Computed values

Within r2SCAN meta-GGA, La3(TeO6)(BO3) [P63] (at 600 K) is found to have a cubic forces at classical thermal displacements percent of harmonic of 19, a four phonon percent of heat carrying phonons scattering of 12 and a tunnelling percent of conductivity of 31.

La2TeF4 [R-3m] (T = 300 K) was studied in r2SCAN meta-GGA, where its cubic forces at classical thermal displacements percent of harmonic equals 16, its four phonon percent of heat carrying phonons scattering equals 8 and its tunnelling percent of conductivity equals 10.